DFT results

At the r2SCAN level, VNbAs in Pnma shows a calculated band gap Eg of 0.00 eV.
At the HSE06 level, Ag₃KRb₂Sb₂ in R-3m ((10-10) plane strained biaxially by -1%) shows a calculated band gap Eg of 1.79 eV.
According to r2SCAN0, spessartine (Al₂Mn₃Si₃O₁₂) has a calculated band gap Eg of 6.82 eV.
According to HSE06, Al₂AuAgO₄ in P-6m2 has a calculated band gap Eg of 1.49 eV.
According to GW (G0W0 from r2SCAN), platinum pernitride (PtN₂) in Pa-3 has a calculated band gap Eg of 2.23 eV.
At the r2SCAN level, PaTmO₄ in P4/mmm (remark: 4f levels left out) shows a calculated band gap Eg of 2.88 eV.
According to HSE06, Ge7Se in Cmcm has a calculated band gap Eg of 0.11 eV.
At the HSE06 level, Pt₃PdSe₄ in P4₂/m shows a calculated band gap Eg of 0.95 eV.